At the r2SCAN with HSE06 band edges level, interstitial H in SrCa5S6 in C2/m (in the growth that favours it most) shows a ΔH$_{f}$ (E$_{F}$ = E$_{VBM}$ + E$_{g}$/2) of 1.83 eV.